Calculated properties

| formula | symmetry | case | method | result |
|---|---|---|---|---|
| 2H-AgCoO2 | P63/mmc | at 600 K | r2SCAN+U | third-order anharmonic force in classically sampled thermal configurations as a percent of the harmonic force 20; percentage contribution of four-phonon processes to the scattering of heat-carrying phonons 13; wave-like tunneling share of κL in percent 0.00 |
| FeGe2La6S14 | P3 | - | DFT-HSE06 | calculated lowest direct bandgap 2.60 eV |
| CsRhSe2 | P-3m1 | - | DFT-r2SCAN | formation energy from the elements -0.81 eV/atom |
| α-aluminum oxide | - | nitrogen–germanium defect pair (NO–GeAl) | DFT-r2SCAN | (2+/+) CTL above the VBM -0.19 eV; (+/0) CTL above the VBM 1.26 eV; (0/2-) CTL above the VBM 5.65 eV |